First-principles data

With r²SCAN, we obtain for YZr3Ir2 in Fd-3m a magnetic moment of 0.00 μB/formula unit.
Calculations on LiAl2SbO6 in Pmn21 with r²SCAN yield a magnetic moment of 0.00 μB per formula unit.